Within DFT-PBEsol, the (100) face of silver arsenide Ag8As in I4/mmm (13.0 Å thin film) is found to have a WF of 4.22 eV.

NaH6TeO6F in R3 was studied in r2SCAN and r2SCAN+rVV10, where its high-frequency dielectric constant ε_∞ equals 2.55, its phonon contribution to the static permittivity equals 3.80, its refr. index equals 1.60, its optical birefringence equals 0.027, its normal-incidence reflectance below the band gap equals 0.053 and its α_el equals 11.1 Å³ per formula unit.

the strontium magnesium vanadium oxide SrMg2V2O8 in I4_1cd (T = 600 K) was studied in DFT-r2SCAN, where its lattice thermal conductivity (κ_l) along [100] equals 1.3 W/m-K, its LTC along the b-axis equals 1.3 W/m-K and its LTC along the c-axis equals 1.8 W/m-K.

the chromium iron gallium nitride Cr2FeGaN in P4/mmm was studied in DFT-PBEsol, where its density of states N(E) averaged over approximately E_F ± 0.2 eV equals 0.814 states/eV per atom, its spin polarisation of the electronic states near the Fermi level equals -2.38 %, its modulus of rigidity (Hill average) equals 131.1 GPa, its VRH-averaged elastic modulus E equals 334.1 GPa, its C11 equals 509.6 GPa and its C12 equals 113.5 GPa.

the bismuth zinc oxide Bi2ZnO5 in Pbca was studied in r2SCAN shifted to the HSE06 gap, where its calculated blueshift of the absorption onset from the bandgap equals 0.43 eV, its energy at which direct absorption first reaches 10 per micrometre equals 2.53 eV, its direct absorption coefficient at 589 nm equals 2.1 per μm and its η_max of an ideal 0.5 μm thick solar cell (direct transitions only) equals 19.8 %.

Within DFT-r2SCAN, WNi2Rh2 in C2/m is found to have a volume-normalised absorption cross-section of a small spherical particle in water over 400–700 nm of 8.0 μm²/μm³ and a volume-normalised absorption cross-section of a small spherical particle in water over 700–1350 nm of 3.3 μm²/μm³.

MnPt3O6 in Cmmm was studied in r2SCAN+U, where its phonon free energy F_ph(50 K) equals 72 meV atom⁻¹, its phonon free energy F_ph(100 K) equals 70 meV atom⁻¹, its phonon free energy F_ph(200 K) equals 62 meV atom⁻¹, its phonon free energy F_ph(298 K) equals 46 meV atom⁻¹, its phonon free energy F_ph(600 K) equals -36 meV atom⁻¹ and its phonon free energy F_ph(1000 K) equals -200 meV atom⁻¹.

Within r2SCAN+U, the strontium cobalt palladium oxide Sr2CoPdO5 in Cmc2_1 is found to have a single-crystal elastic constant C11 of 225 GPa, a single-crystal elastic constant C12 of 45.5 GPa, a single-crystal elastic constant C13 of 43.7 GPa, a single-crystal elastic constant C22 of 128 GPa, a single-crystal elastic constant C23 of 64.6 GPa and a single-crystal elastic constant C33 of 88.0 GPa.

Within revPBE0, a neutral Mg vacancy in Mg2CdZn2O5 in C2 (30-atom cell) is found to have a calculated largest energy gap near the Fermi level of 1.819 eV, a calculated HOMO-LUMO energy gap ΔE_HL of 0.819 eV, a net spin magnetisation per cell of 2 Bohr magnetons and a largest local magnetic moment (spin contribution) of 0.664 Bohr magnetons.

Within r2SCAN with spin–orbit coupling, holes in the valence band of yttrium rhodium telluride YRhTe in F-43m (remark: The undoped crystal's own electrons and holes change the coefficient by 10 μV/K or more up to 10¹⁹ per cm³ at 900 K, and the second set's often at heavier doping and lower temperature too. Those values hang on the gap, and on giving electrons and holes the same relaxation time. r2SCAN usually makes a gap too narrow. HSE06 gives these bands a gap of 0.79 eV) is found to have a (PF/τ)_max (300 K, abs(S) ≥ 100 μV/K) of 4.8 ×10¹⁰ W/(m K² s), a (PF/τ)_max (600 K, abs(S) ≥ 100 μV/K) of 19 ×10¹⁰ W/(m K² s) and a (PF/τ)_max (900 K, abs(S) ≥ 100 μV/K) of 41 ×10¹⁰ W/(m K² s).

Within r2SCAN+rVV10, AgTeBr in P2_1/m is found to have a conduction-band effective mass of 0.24 m0.

Within r2SCAN+rVV10 with HSE06 band edges, monolayer Bi2Se3 on Cu(100) (remark: the sheet didn't stay whole; this method failed a lab check: a barrier's change between two contacts, against spectra) is found to have a Schottky barrier to the valence band of 1.61 eV.